We ran r2SCAN+U on PbFePuO6 in P-31c and found that its effective mass of electrons is 7.70 m_0. We ran HSE06 on YZrZn6 in P-6m2 and found that its calculated energy gap is 0.00 eV. We ran DD-r2SCANH on LiCuF2 in R-3m and found that its calculated energy gap is 4.59 eV. We ran r2SCAN+rVV10 on HfTaTe4 in C2/m and found that its density of states at the Fermi level is 0.45 per eV per atom. When BaCuInF7 in C2/c (at 300 K) is calculated with r2SCAN, the grain-interior phonon thermal conductivity parallel to a at 100 nm grain size is 1.7 W/(m·K), the lattice thermal conductivity κ_L of an individual 100 nm crystallite along the b axis is 1.5 W/(m·K) and the phonon thermal conductivity in the c direction inside one 100 nm grain is 1.5 W/(m·K). We ran r2SCAN + spin-orbit coupling on conduction electrons in Ba4ZrO6 in R-3c (remark: The electrons are so heavy that they may hop rather than move in bands, which the calculation assumes) and found that its thermopower at 900 K for a doping level of 1e+18 cm⁻³ is -813 μV K⁻¹, its thermopower at 900 K for a doping level of 1e+19 cm⁻³ is -615 μV K⁻¹, its thermopower at 900 K for a doping level of 1e+20 cm⁻³ is -416 μV K⁻¹ and its thermopower at 900 K for a doping level of 1e+21 cm⁻³ is -215 μV K⁻¹. We ran r2SCAN on YIr2Zn3 in P6/mmm and found that its bulk modulus K is 149 GPa. When In2V2O7 in Cm is calculated with r2SCAN+U and HSE06, the low-frequency dielectric constant is 27.0. When Cu4ZrS4 in I-42m is calculated with MACE-MPA-0 (machine-learned potential), the mean atomic volume is 18.7 Å³ per atom. When BaLu2O4 in Cmcm (at 300 K) is calculated with r2SCAN, the frequency below which phonons contribute 50% of κ_L is 68 cm-1 and the frequency below which phonons contribute 90% of κ_L is 147 cm-1. We ran r2SCAN on Ti6MoIr5 in Cmmm and found that its titanium 3d occupation number per atom is 2.8, its occupied Ti 3d band center relative to the Fermi level is -3.08 eV, its molybdenum 4d occupation number per atom is 5.6, its occupied Mo 4d band center relative to the Fermi level is -2.41 eV, its iridium 5d occupation number per atom is 8.0 and its occupied Ir 5d band center relative to the Fermi level is -3.99 eV. We ran PBEsol on Sc3AsS2 in P-3m1 and found that its lowest optical phonon frequency at Γ (imaginary shown as negative) is 137.7 cm-1, its basal-plane ρ_e-ph at 300 K is 25.22 μΩ-cm, its phonon-induced electrical resistivity in the c direction at 300 K is 29.08 μΩ-cm, its electron-phonon coupling constant λ is 0.462 and its average distance an electron travels between collisions at 300 K is 5.203 nm. We ran r2SCAN on Mg8Pt4Pd2LiZn in P2/m and found that its electronic density of states near the Fermi level (within about 0.4 eV) is 0.313 states/eV per atom. When FeCo2Se4 in C2/m is calculated with PBEsol, the ΔE_f is -0.34 eV per atom. We ran LAK on NiPdSn8 in C222 (remark: doubtful) and found that its electronic density of states near the Fermi level (within about 0.2 eV) is 0.343 states/eV per atom. We ran r2SCAN on Co4Ni4Rh in I4/mmm and found that its net magnetization is 1.26 μB per atom. When NiP2Se6 in C2 is calculated with HSE06 + spin-orbit coupling, the intrinsic Seebeck coefficient at 300 K with DOS scattering is 860 μV K⁻¹, the intrinsic Seebeck coefficient at 600 K with DOS scattering is 424 μV K⁻¹ and the intrinsic Seebeck coefficient at 900 K with DOS scattering is 255 μV K⁻¹. When TmBr2F in Immm is calculated with r2SCAN+rVV10 shifted to the HSE06 gap (remark: 4f levels left out), the lowest photon energy with direct absorption coefficient α_dir ≥ 1 μm⁻¹ is 5.37 eV, the calculated E_onset − E_g is 0.50 eV, the lowest photon energy with direct absorption coefficient α_dir ≥ 10 μm⁻¹ is 5.56 eV, the α_dir(589 nm) is 0.00 per μm and the theoretical maximum power conversion efficiency of a 0.5 μm thick solar cell from direct absorption is 0.0 %. We ran r2SCAN on Ba2Ag4InGe3 in P-4m2 and found that its volumetric mass density is 7.208 g/cm³, its average distance from each atom to its closest neighbor is 2.860 Å, its unit-cell parameter a is 4.621 Å, its c is 11.21 Å and its mean radius of the first coordination shell around the germanium site is 2.716 Å. We ran r2SCAN+rVV10 and r2SCAN on Cs2ThCl6 in P-3m1 and found that its conduction-band Fröhlich electron–phonon coupling constant is 25.5 and its mean LO phonon frequency ω_LO is 19 meV. When C12H12CuN2O8 in P-1 is calculated with r2SCAN+rVV10, the N-site V_zz is -4.83 ×10²¹ V/m², the asymmetry parameter of the electric field gradient at N is 0.55, the N quadrupolar coupling constant C_Q (absolute value) is 2.39 MHz, the highest N NQR frequency is 2.12 MHz, the Cu-site V_zz is -15.1 ×10²¹ V/m² and the asymmetry parameter of the electric field gradient at Cu is 0.22. We ran MS-B86bl on TaNbO5 in P4/nmm and found that its mean atomic volume is 14.6 Å³ per atom. We ran r2SCAN+rVV10 on Au(100) [Fm-3m] grown on SrRuO3(010) [Pnma] and found that its work of interfacial separation is 1.49 J m⁻², its smallest cross-interface atomic separation is 2.28 Å and its contact potential difference Φ(Au) − Φ(SrRuO3) is 0.54 eV. When Ta5Nb2V in Pbam is calculated with r2SCAN, the shortest Ta–V bond length is 2.79 Å, the shortest Nb–V bond length is 2.83 Å and the shortest Ta–Nb bond length is 2.83 Å.